First-principles data

Crystal & Symmetry & Case & Theory & Remark & Result \\
\hline
La2CoSn4 & Amm2, orthorhombic & - & DFT-r2SCAN & - & ΔHf -0.62 eV per atom \\
ordered Ba0.5Ca0.5ZrO3 & Imm2, orthorhombic & hole-type charge carriers & HSE06 with spin–orbit coupling & - & (S²σ/τ)_max at room temperature 23 ×10¹⁰ W/(m K² s); (S²σ/τ)_max at T = 600 K 37 ×10¹⁰ W/(m K² s); (S²σ/τ)_max at T = 900 K 43 ×10¹⁰ W/(m K² s) \\
Fm-3m BaO(100) on F-43m AlAs(110) & - & - & r²SCAN+rVV10 & - & work of separation (WoS) 0.98 J/m²; minimum atom–atom distance between film and substrate 1.77 Å; interface dipole barrier -3.07 eV \\
Ba2GaNbO6 & Fm-3m, cubic & - & r²SCAN+rVV10 & doubtful & me* 1.65 mₑ \\